[r2SCAN] Co9 V2 Zn1 [P4/mmm, no. 123]: density of electronic states at εF = 0.79 per eV per atom
[r2SCAN] Al1 Ge2 Ni7 [I4/mmm, no. 139]: density of electronic states at εF = 0.44 per eV per atom
[r2SCAN] Ir3 S4 [C2/m, no. 12]: density of electronic states at εF = 0.16 per eV per atom
[r2SCAN] Ga2 Ti1 V1 [P4/mmm, no. 123]: density of electronic states at εF = 0.47 per eV per atom
[r2SCAN] Ni4 Pt5 [I4/mmm, no. 139]: density of electronic states at εF = 1.19 per eV per atom
[r2SCAN] Hf2 Nb3 Si4 [P21/c, no. 14]: density of electronic states at εF = 0.32 per eV per atom
[r2SCAN+rVV10] Au2 Cs3 I7 [I4/mmm, no. 139]: density of electronic states at εF = 0.14 per eV per atom
[r2SCAN] In1 Pd3 Sr3 [Cmcm, no. 63]: density of electronic states at εF = 0.52 per eV per atom